First-principles data

CO<sub>2</sub> (carbon dioxide) (space group C222<sub>1</sub>, No. 20) / r2SCAN meta-GGA / unit-cell volume 189.2 Å³ / number of atoms in the cell 24
BiCuTi (space group P4/nmm, No. 129) / r2SCAN meta-GGA / unit-cell volume (Z = 2) 115.6 Å³
Rh<sub>2</sub>Y (space group Fd-3m, No. 227) / r2SCAN meta-GGA / unit-cell volume (24 atoms) 421.7 Å³
Nb<sub>2</sub>ZrC<sub>2</sub> (space group R3m, No. 160) / r2SCAN meta-GGA / unit-cell volume (hexagonal axes) 206.5 Å³ / number of formula units Z 3 / volume per atom 13.77 Å³
Sb<sub>3</sub>Al<sub>2</sub>N<sub>5</sub> (space group I-4m2, No. 119) / DFT-LDA / unit-cell volume 288.8 Å³ / number of formula units Z 2 / volume per atom 14.44 Å³
NaInTe<sub>2</sub>O<sub>6</sub> (space group Pbca, No. 61) / revPBE+D3 / unit-cell volume (Z = 8) 1204 Å³ / volume per atom 15.05 Å³
beta-magnesium silver antimonide (space group P4/nmm, No. 129) / r2SCAN meta-GGA / unit-cell volume (6 atoms) 133.2 Å³
A15 niobium / r2SCAN meta-GGA / unit-cell volume 148.0 Å³ / number of atoms in the cell 8
Nd3GaO6 (space group Cmc21) / r2SCAN meta-GGA / unit-cell volume 597.6 Å³ / number of atoms in the cell 40 / volume per atom 14.94 Å³
Al<sub>2</sub>In<sub>3</sub>P<sub>5</sub> (space group I-4m2, No. 119) / rVV10 / unit-cell volume 485.4 Å³ / number of formula units Z 2 / volume per atom 24.27 Å³
Sr2CuAl7 (space group P4mm) / r2SCAN meta-GGA / unit-cell volume 210.7 Å³ / number of atoms in the cell 10 / volume per atom 21.07 Å³
SrZn4Ge3 (space group P4/mmm) / HSE12s+SOC / unit-cell volume 158.3 Å³ / number of atoms in the cell 8